Simulation summary

- antiperovskite Mn3InN in Pm-3m, no. 221: r2SCAN (remark: metallic, and in good metals electrons carry most of the heat) bulk over shear modulus 1.63, longitudinal sound speed 5.12 km/s, transverse sound speed 2.97 km/s, mean sound speed 3.30 km/s, Debye temperature 410 K, minimum lattice thermal conductivity 1.1 W/(m K)
- aragonite-type praseodymium borate: r2SCAN bulk over shear modulus 2.12, longitudinal sound speed 5.97 km/s, transverse sound speed 3.21 km/s, mean sound speed 3.58 km/s, Debye temperature 466 K, minimum lattice thermal conductivity 1.3 W/(m K)
- orthorhombic CuCrHfSe4 (copper chromium hafnium selenide) in Imma, no. 74: r2SCAN bulk over shear modulus 2.33, longitudinal sound speed 4.25 km/s, transverse sound speed 2.22 km/s, mean sound speed 2.48 km/s, Debye temperature 265 K, minimum lattice thermal conductivity 0.62 W/(m K)
- rhombohedral BaHf4(PO4)6 in R-3, no. 148: r2SCAN bulk over shear modulus 1.26, longitudinal sound speed 5.33 km/s, transverse sound speed 3.31 km/s, mean sound speed 3.65 km/s, Debye temperature 443 K, minimum lattice thermal conductivity 1.1 W/(m K)
- BaBAsS4 in Pnma: r²SCAN+rVV10 bulk over shear modulus 2.29, longitudinal sound speed 3.87 km/s, transverse sound speed 2.03 km/s, mean sound speed 2.27 km/s, Debye temperature 233 K, minimum lattice thermal conductivity 0.52 W/(m K)
- AgBi2SbS6 in R3: r²SCAN+rVV10 bulk over shear modulus 3.56, longitudinal sound speed 3.31 km/s, transverse sound speed 1.50 km/s, mean sound speed 1.69 km/s, Debye temperature 174 K, minimum lattice thermal conductivity 0.42 W/(m K)
- Hf4C2BiS in P-6m2: r2SCAN (remark: metallic, and in good metals electrons carry most of the heat) bulk over shear modulus 1.79, longitudinal sound speed 4.66 km/s, transverse sound speed 2.64 km/s, mean sound speed 2.93 km/s, Debye temperature 343 K, minimum lattice thermal conductivity 0.85 W/(m K)
- tetragonal CaFeSi (calcium iron silicide) in P4/nmm, no. 129: r2SCAN (remark: metallic, and in good metals electrons carry most of the heat) bulk over shear modulus 1.45, longitudinal sound speed 5.83 km/s, transverse sound speed 3.50 km/s, mean sound speed 3.87 km/s, Debye temperature 430 K, minimum lattice thermal conductivity 0.99 W/(m K)
- C3H4ON2S in P-1: r²SCAN+rVV10 bulk over shear modulus 1.96, longitudinal sound speed 3.92 km/s, transverse sound speed 2.16 km/s, mean sound speed 2.40 km/s, Debye temperature 333 K, minimum lattice thermal conductivity 0.99 W/(m K)
- orthorhombic VIr5 intermetallic in Cmmm, no. 65: r2SCAN (remark: metallic, and in good metals electrons carry most of the heat) bulk over shear modulus 1.59, longitudinal sound speed 5.71 km/s, transverse sound speed 3.34 km/s, mean sound speed 3.70 km/s, Debye temperature 458 K, minimum lattice thermal conductivity 1.2 W/(m K)
- tetragonal La3MgSn12 intermetallic in P4/mmm, no. 123: r2SCAN (remark: metallic, and in good metals electrons carry most of the heat) bulk over shear modulus 3.59, longitudinal sound speed 3.31 km/s, transverse sound speed 1.49 km/s, mean sound speed 1.68 km/s, Debye temperature 167 K, minimum lattice thermal conductivity 0.39 W/(m K)
- monoclinic K2Mn2C12O12·2H2O in P2_1/c, no. 14: r²SCAN+rVV10 bulk over shear modulus 2.63, longitudinal sound speed 5.05 km/s, transverse sound speed 2.54 km/s, mean sound speed 2.85 km/s, Debye temperature 383 K, minimum lattice thermal conductivity 1.1 W/(m K)
- tetragonal Sc2FeAl4Ge2 (scandium iron aluminum germanide) in I4/mmm, no. 139: r2SCAN (remark: metallic, and in good metals electrons carry most of the heat) bulk over shear modulus 1.60, longitudinal sound speed 6.48 km/s, transverse sound speed 3.78 km/s, mean sound speed 4.19 km/s, Debye temperature 486 K, minimum lattice thermal conductivity 1.2 W/(m K)
- tetragonal Hf3Co2Rh intermetallic in P4/mmm, no. 123: r2SCAN (remark: metallic, and in good metals electrons carry most of the heat) bulk over shear modulus 2.27, longitudinal sound speed 4.52 km/s, transverse sound speed 2.38 km/s, mean sound speed 2.66 km/s, Debye temperature 312 K, minimum lattice thermal conductivity 0.80 W/(m K)
- orthorhombic LaY2Se4 (lanthanum yttrium selenide) in Cmcm, no. 63: r²SCAN+rVV10 (remark: metallic, and in good metals electrons carry most of the heat) bulk over shear modulus 2.13, longitudinal sound speed 4.46 km/s, transverse sound speed 2.40 km/s, mean sound speed 2.67 km/s, Debye temperature 266 K, minimum lattice thermal conductivity 0.57 W/(m K)
- Y8Sb3PTe4 in R-3m: r²SCAN+rVV10 (remark: metallic, and in good metals electrons carry most of the heat) bulk over shear modulus 1.67, longitudinal sound speed 4.56 km/s, transverse sound speed 2.63 km/s, mean sound speed 2.92 km/s, Debye temperature 285 K, minimum lattice thermal conductivity 0.59 W/(m K)
- LaNbO4 in P2/c: r2SCAN bulk over shear modulus 2.52, longitudinal sound speed 6.08 km/s, transverse sound speed 3.09 km/s, mean sound speed 3.47 km/s, Debye temperature 430 K, minimum lattice thermal conductivity 1.2 W/(m K)
- rhombohedral Sr3RhO6 (strontium rhodium oxide) in R-3, no. 148: r2SCAN bulk over shear modulus 2.94, longitudinal sound speed 5.41 km/s, transverse sound speed 2.62 km/s, mean sound speed 2.94 km/s, Debye temperature 349 K, minimum lattice thermal conductivity 0.94 W/(m K)
- monoclinic CuSbAsO6 in C2/c, no. 15: r2SCAN bulk over shear modulus 2.11, longitudinal sound speed 5.67 km/s, transverse sound speed 3.06 km/s, mean sound speed 3.41 km/s, Debye temperature 459 K, minimum lattice thermal conductivity 1.3 W/(m K)
- 2H-BaNiO3 in P63/mmc: r²SCAN+U bulk over shear modulus 3.36, longitudinal sound speed 4.75 km/s, transverse sound speed 2.19 km/s, mean sound speed 2.47 km/s, Debye temperature 311 K, minimum lattice thermal conductivity 0.91 W/(m K)
- orthorhombic Ti4RhN2 (titanium rhodium nitride) in Cmcm, no. 63: r2SCAN (remark: metallic, and in good metals electrons carry most of the heat) bulk over shear modulus 1.78, longitudinal sound speed 7.90 km/s, transverse sound speed 4.48 km/s, mean sound speed 4.98 km/s, Debye temperature 643 K, minimum lattice thermal conductivity 1.8 W/(m K)
- MgHg2S3 in Imm2: r²SCAN+rVV10 bulk over shear modulus 4.00, longitudinal sound speed 3.72 km/s, transverse sound speed 1.61 km/s, mean sound speed 1.82 km/s, Debye temperature 187 K, minimum lattice thermal conductivity 0.46 W/(m K)
- trigonal NaCoInF6 (sodium cobalt indium fluoride) in P-31c, no. 163: r²SCAN+U bulk over shear modulus 2.06, longitudinal sound speed 4.18 km/s, transverse sound speed 2.27 km/s, mean sound speed 2.53 km/s, Debye temperature 316 K, minimum lattice thermal conductivity 0.85 W/(m K)
- Sc5Rh4Ga in P4/mmm: r2SCAN (remark: metallic, and in good metals electrons carry most of the heat) bulk over shear modulus 2.30, longitudinal sound speed 5.49 km/s, transverse sound speed 2.88 km/s, mean sound speed 3.22 km/s, Debye temperature 373 K, minimum lattice thermal conductivity 0.95 W/(m K)